DFT results

BaSnAs2 (I4/mcm) by r2SCAN+rVV10 → states at the Fermi level 0.022 per eV per atom
FeCo2Al4 (I4/mmm) by DFT (r2SCAN) → nearest neighbours (Co–Al) 2.46 Å, nearest neighbours (Fe–Al) 2.46 Å
Bi4GeSe7 (P-3m1) by r2SCAN+rVV10 → field gradient Vzz (Ge) 0.32 ×10²¹ V/m², field gradient's asymmetry (Ge) 0.00, quadrupole coupling size (Ge) 1.53 MHz, highest NQR line (Ge) 0.254 MHz
LaAlUO6 (P-31c) by DFT (r2SCAN) → theoretical band gap 2.16 eV
Mg2GaSbN4 (Pmn21), antisite Sb on the Ga sublattice, reservoirs: phases into which the host would decompose by r2SCAN with HSE06 band edges → formation energy with Fermi level in mid gap 0.57 eV
Sm(NH2SO3)3·H2O (P-1), (100) surface, terminated by half a plane of O over O by r2SCAN+rVV10 (remark: 4f levels left out) → theoretical gap at face 5.55 eV
NiPt2Cu3 (Pmmm) by OFR2 → volume 12.6 Å³/atom
brannerite-type ZnV2O6 (C2/m), Cl on O's site, site 4i at 0.35 0 0.89 by r2SCAN with HSE06 band edges → transition level above valence band (+1/0) 2.38 eV, transition level below conduction band (+1/0) 1.43 eV
CaRuSi3 (I4mm) by DFT (r2SCAN) → absorption of a small sphere in water (400 to 700 nm) 20 μm²/μm³, absorption of a small sphere in water (700 to 1350 nm) 4.7 μm²/μm³
Mg3WO6 (R-3), substitutional Sm impurity at the Mg site by hybrid DFT (HSE06) (remark: further charges may be stable; 4f levels left out) → transition level above valence band (+1/0) 3.94 eV, transition level below conduction band (+1/0) 0.86 eV
KAlTe2 (P42/m), under biaxial strain of +1.5% in the (001) plane by GW (G0W0@r2SCAN) → theoretical band gap 3.87 eV
Ca3Pt4Si4 (Immm), (100) surface, ending in Ca3Pt4Si4 over Ca3Pt4Si4 by DFT (r2SCAN) → surface energy 1.18 J/m2
Hf4MnPd (P4/mmm) by DFT (r2SCAN) → reflectance (450 nm) 48 %, reflectance (550 nm) 56 %, reflectance (633 nm) 56 %, reflectance (650 nm) 56 %
ScNiGa5 (P4/mmm), (112) surface by RPBE (remark: relaxed again to a volume 8% larger than its try's) → adsorption energy of O by RPBE -0.61 eV, adsorption energy of CO by RPBE -1.12 eV, adsorption energy of O less that of CO by RPBE 0.51 eV
tetragonal MgH2(110) with a hexagonal BeO(10-10) overlayer, coincidence cell 3 by r2SCAN+rVV10 → work of separation 0.942 J/m², shortest distance across 1.47 Å, interface dipole -0.659 eV
double perovskite Sr2ZnWO6 (P21/c), substitutional Fe impurity at the Zn site by r2SCAN with HSE06 band edges (remark: further charges may be stable; The perfect crystal gains by a distortion that a defect or a carrier set off in another calculation, so it is probably unstable at 0 K, and these numbers are for the undistorted form) → emission width at 300 K (hole capture at charge 0) 0.59 eV
SrTiNiP2 (I-4m2) by DFT (r2SCAN) → field gradient Vzz (Sr) -2.89 ×10²¹ V/m², field gradient's asymmetry (Sr) 0.00, quadrupole coupling size (Sr) 21.3 MHz, highest NQR line (Sr) 3.55 MHz, field gradient Vzz (Ti) 3.36 ×10²¹ V/m², field gradient's asymmetry (Ti) 0.00
Sc3InO (Pm-3m) by r2SCAN+rVV10, quasi-harmonic to first order → mean linear thermal expansion at 300 K by r2SCAN 11.4 10⁻⁶/K, mean linear thermal expansion from 300 to 1000 K by r2SCAN 12.7 10⁻⁶/K, mean Grüneisen parameter at 300 K by r2SCAN 1.64, thermal pressure coefficient at 300 K by r2SCAN 3.57 MPa/K
C15H12BrNO2S (P-1) by r2SCAN+rVV10 → nearest neighbours (C–H) 1.08 Å, nearest neighbours (C–O) 1.21 Å, nearest neighbours (C–N) 1.30 Å, nearest neighbours (C–C) 1.37 Å, nearest neighbours (C–S) 1.72 Å, nearest neighbours (C–Br) 1.90 Å
KAc2US6 (R3) by r2SCAN+rVV10 → field gradient Vzz (K) 1.28 ×10²¹ V/m², field gradient's asymmetry (K) 0.00, quadrupole coupling size (K) 1.87 MHz, highest NQR line (K) 0.933 MHz
RhTeBr (C2/m), atomically thin sheet, 2L by r2SCAN+D3(BJ) → cleavage energy 0.36 J/m2
As2TeSe6 (C2/m) by r2SCAN+rVV10 → electrons per atom (filled shells, Se 4p) 4.3, band centre from the Fermi level (filled shells, Se 4p) -2.68 eV
TiAsH (F-43m) by hybrid DFT (HSE06) → lowest optical phonon at the zone centre (negative if imaginary) -522.6 cm⁻¹
Ca2GaGe2 (P4/mbm) by DFT (r2SCAN) → volume 22.5 Å³/atom